Simulation summary

According to r²SCAN, Y15C19 in #128 has a shortest C–C distance of 1.34 Å and a distance between the nearest yttrium and carbon atoms of 2.32 Å.

According to r²SCAN, ScZnGa in #194 has a distance between the nearest zinc and gallium atoms of 2.47 Å and a distance between the nearest scandium and zinc atoms of 2.96 Å.

At the r²SCAN level, AgCuGeSe3 in #9 shows a distance between the nearest germanium and selenium atoms of 2.34 Å, a distance between the nearest copper and selenium atoms of 2.39 Å and a distance between the nearest silver and selenium atoms of 2.62 Å.

According to r²SCAN, LaRu2GeP in #107 has a distance between the nearest ruthenium and phosphorus atoms of 2.33 Å, a distance between the nearest ruthenium and germanium atoms of 2.45 Å and a distance between the nearest lanthanum and ruthenium atoms of 3.23 Å.

At the r²SCAN level, Ti4AuGaN2 in #187 shows a distance between the nearest titanium and nitrogen atoms of 2.07 Å, a distance between the nearest titanium and gallium atoms of 2.77 Å and a distance between the nearest titanium and gold atoms of 2.84 Å.

According to r²SCAN, Ba2CuZn4Ga3 in P-4m2 has a distance between the nearest copper and zinc atoms of 2.56 Å, a distance between the nearest zinc and gallium atoms of 2.56 Å and a distance between the nearest barium and gallium atoms of 3.45 Å.

According to r²SCAN, CoCu7 in Fm-3m has a distance between the nearest cobalt and copper atoms of 2.53 Å and a shortest Cu–Cu distance of 2.53 Å.

According to r²SCAN, Ir2TaIn in #123 has a distance between the nearest iridium and tantalum atoms of 2.75 Å and a distance between the nearest iridium and indium atoms of 2.87 Å.

According to r²SCAN, NbNi4Al5 in #123 has a distance between the nearest nickel and aluminum atoms of 2.47 Å and a shortest Nb–Nb distance of 2.86 Å.

According to r2SCAN+U, Cs2UW3O12 in P2/m has a distance between the nearest tungsten and oxygen atoms of 1.85 Å, a distance between the nearest uranium and oxygen atoms of 2.14 Å and a distance between the nearest cesium and oxygen atoms of 3.27 Å.

At the r²SCAN level, VPd6Au in #123 shows a shortest Pd–Pd distance of 2.70 Å, a distance between the nearest vanadium and palladium atoms of 2.70 Å and a distance between the nearest palladium and gold atoms of 2.76 Å.

At the r²SCAN level, MgZnGa in P-6m2 shows a distance between the nearest zinc and gallium atoms of 2.48 Å and a distance between the nearest magnesium and gallium atoms of 2.97 Å.

At the r2SCAN+U level, RbCaVF6 in #74 shows a distance between the nearest vanadium and fluorine atoms of 1.91 Å, a distance between the nearest calcium and fluorine atoms of 2.20 Å and a distance between the nearest rubidium and fluorine atoms of 2.91 Å.

According to r²SCAN, Ta6Mo5Pt in #71 has a distance between the nearest tantalum and molybdenum atoms of 2.76 Å and a distance between the nearest tantalum and platinum atoms of 2.81 Å.

According to r²SCAN, Na3POSe3 in #36 has a distance between the nearest phosphorus and oxygen atoms of 1.53 Å, a distance between the nearest phosphorus and selenium atoms of 2.21 Å and a distance between the nearest sodium and oxygen atoms of 2.29 Å.

At the r²SCAN level, Sc4HfRu5 in #123 shows a distance between the nearest scandium and ruthenium atoms of 2.75 Å and a distance between the nearest hafnium and ruthenium atoms of 2.76 Å.

According to r²SCAN, Mg6PtAu in #166 has a shortest Mg–Mg distance of 2.79 Å, a distance between the nearest magnesium and platinum atoms of 2.82 Å and a distance between the nearest magnesium and gold atoms of 2.87 Å.

According to r²SCAN, Y6Sn5 in #72 has a distance between the nearest yttrium and tin atoms of 2.98 Å.

According to r²SCAN, Ta3FeRu4 in #47 has a distance between the nearest tantalum and ruthenium atoms of 2.59 Å and a distance between the nearest iron and ruthenium atoms of 2.70 Å.

At the r²SCAN level, Bi6GaNb3O18 in #1 shows a distance between the nearest niobium and oxygen atoms of 1.82 Å, a distance between the nearest gallium and oxygen atoms of 1.88 Å and a distance between the nearest bismuth and oxygen atoms of 2.14 Å.

According to r²SCAN, KCuMnS3 in #11 has a distance between the nearest copper and sulfur atoms of 2.26 Å, a distance between the nearest manganese and sulfur atoms of 2.37 Å and a distance between the nearest potassium and sulfur atoms of 3.20 Å.

According to r²SCAN, LiMgInCl6 in #163 has a distance between the nearest magnesium and chlorine atoms of 2.50 Å, a distance between the nearest indium and chlorine atoms of 2.53 Å and a distance between the nearest lithium and chlorine atoms of 2.67 Å.

According to r2SCAN+rVV10, thallium lead iodide in #63 has a distance between the nearest lead and iodine atoms of 3.19 Å and a distance between the nearest thallium and iodine atoms of 3.45 Å.

At the r²SCAN level, Fe5Co3 in #65 shows a distance between the nearest iron and cobalt atoms of 2.45 Å and a shortest Fe–Fe distance of 2.46 Å.

At the r²SCAN level, cubic dizirconium carbide shows a distance between the nearest zirconium and carbon atoms of 2.29 Å.

According to r²SCAN, CrCo2ZnC in #123 has a distance between the nearest cobalt and carbon atoms of 1.88 Å, a distance between the nearest chromium and carbon atoms of 1.93 Å and a distance between the nearest chromium and zinc atoms of 2.66 Å.

According to r²SCAN, Ra2ZnTeO6 in #225 has a distance between the nearest tellurium and oxygen atoms of 1.96 Å, a distance between the nearest zinc and oxygen atoms of 2.18 Å and a distance between the nearest radium and oxygen atoms of 2.93 Å.

According to r²SCAN, CaNb2O4 in #57 has a distance between the nearest niobium and oxygen atoms of 2.11 Å and a distance between the nearest calcium and oxygen atoms of 2.27 Å.

According to r²SCAN, CsRbNpF6 in P-31c has a distance between the nearest neptunium and fluorine atoms of 2.17 Å, a distance between the nearest rubidium and fluorine atoms of 2.82 Å and a distance between the nearest cesium and fluorine atoms of 3.02 Å.

According to r²SCAN, K2B4O5(OH)4 in #60 has a distance between the nearest hydrogen and oxygen atoms of 0.98 Å, a distance between the nearest boron and oxygen atoms of 1.37 Å and a distance between the nearest potassium and oxygen atoms of 2.71 Å.

According to r²SCAN, MgHfCoIr in #216 has a distance between the nearest hafnium and cobalt atoms of 2.72 Å, a distance between the nearest magnesium and cobalt atoms of 2.72 Å and a distance between the nearest magnesium and iridium atoms of 2.72 Å.

According to r2SCAN+U, Fe2TiO5 in Cmc21 has a distance between the nearest titanium and oxygen atoms of 1.83 Å and a distance between the nearest iron and oxygen atoms of 1.90 Å.